Computed values

Crystal, Symmetry, Method, Result
CuS8V4, "F-43m, no. 216", r2SCAN, cell volume V (Z = 4) 906.4 Å³; volume per atom 17.43 Å³
Cu3Nb2V5, "Pmm2, no. 25", r2SCAN, cell volume V (Z = 8) 1115 Å³
Cl6TaTl, "C2/c, no. 15", r²SCAN+rVV10, cell volume V 826.2 Å³; number of atoms in the cell 32; volume per atom 25.82 Å³
In5N2Sb3, "Imm2, no. 44", PBEsol, cell volume V (20 atoms) 501.3 Å³